First-principles data

| formula | symmetry | method | unit cell volume (hexagonal axes, Z = 3) [Å³] |
|---|---|---|---|
| ThLaI$_6$ | R3 | vdW-DF3-opt2 | 1036 |